{"compound": "magnesium germanium nitride", "space_group": "P3m1, No. 156", "system": "+1.5% biaxial strain parallel to (0001)", "method": "PBEsol on HSE06 bands+SOC", "electron mobility at 300 K (mean over directions) [cm²/(V s)]": 511.4, "electron mobility at 300 K (normal to the strained plane) [cm²/(V s)]": 410.0}